Calculated properties

r²SCAN predicts that orthorhombic SrGa2Sn intermetallic (space group Pnma, #62) has a spectral width of the indefinite-permittivity range of 0.05 eV and an absorptive part ε_2 of the interband dielectric function averaged from 800 to 2500 nm of 35.

HSE06 predicts that MgTl2SiSe4 (space group I-42m) has a calculated smallest direct gap of 1.278 eV.

r2SCAN+rVV10 gives the (102) surface of tetragonal CsPb2Cl5 (space group I4/mcm) (ending in Pb over 2 Cl, from the bulk band edges) a surface electron affinity χ of 2.4 eV.

PBEsol predicts that monoclinic TiTaIr2 intermetallic (space group Pm, #6) has a frequency of the lowest Γ-point optical mode (negative values denote imaginary frequencies) of 84.89 1/cm, an e-ph coupling constant of 0.630 and an average distance an electron travels between collisions at 300 K of 4.530 nm.